- tetragonal Ag8Y (space group I4/mmm, No. 139): PET-OMat-S (machine-learned potential) unit cell volume (Z = 2) 343.1 Å³
- VNi2Ir (space group I-4m2): r²SCAN unit cell volume 95.84 Å³, number of atoms in the cell 8
- monoclinic CrMnO6W (space group Pc, No. 7): r²SCAN+U unit cell volume 190.1 Å³, number of formula units Z 2
- TaMo2B6 (space group R-3m): GGA-PBE unit cell volume (hexagonal axes, Z = 3) 242.3 Å³
- rock-salt BrK: MS2 unit cell volume 287.3 Å³, number of formula units Z 4
- P-AuBr: PBE+D3(BJ) unit cell volume 218.3 Å³, number of formula units Z 4
- tetragonal CTi (space group I4/mmm, No. 139): SevenNet-0 (machine-learned potential) unit cell volume (4 atoms) 40.74 Å³, volume per atom 10.18 Å³
- tetragonal CuSe (space group P4/nmm, No. 129): r²SCAN unit cell volume (Z = 2) 78.44 Å³
- hexagonal Co3GaTh2 (space group P63/mmc, No. 194): r²SCAN unit cell volume 204.0 Å³, number of atoms in the cell 12
- orthorhombic GaSi7Te2 (space group Cmc21, No. 36): r²SCAN+D4 unit cell volume 1947 Å³, number of atoms in the cell 80, volume per atom 24.34 Å³
- Co (space group Fm-3m): GGA-PBEsol unit cell volume 41.50 Å³, number of atoms in the cell 4
- tetragonal B2HMoTeTi4 (space group I4/mcm, No. 140): r²SCAN unit cell volume (Z = 4) 452.5 Å³
- orthorhombic Co2NiSi6 (space group Immm, No. 71): PET-OMAD-S (machine-learned potential) unit cell volume 226.5 Å³, number of atoms in the cell 18
- monoclinic AsCaClO2 (space group P21/m, No. 11): DFT-LDA unit cell volume (10 atoms) 168.6 Å³, volume per atom 16.86 Å³
- monoclinic FeGeO5V (space group C2/c, No. 15): r²SCAN+U unit cell volume (Z = 4) 382.1 Å³
- monoclinic AsGaIn2P2 (space group Cc, No. 9): r²SCAN unit cell volume 590.3 Å³, number of atoms in the cell 24, volume per atom 24.60 Å³